Simulation summary

According to a dielectric-dependent hybrid + SOC, Sr0.5Ca0.5SnO3/AgTaO3 on SrTiO3(001) has a hole barrier from the first layer into the second of -1.29 eV, a calculated first layer's gap of 5.00 eV and a calculated second layer's gap of 3.28 eV.
At the a dielectric-dependent hybrid + SOC level, the BiScO₃/YScₓIn₁₋ₓO₃ (x = 0.75) heterojunction, strained to BiScO₃ (001) shows a hole barrier from the first layer into the second of 0.840 eV, a calculated first layer's gap of 3.488 eV and a calculated second layer's gap of 6.437 eV.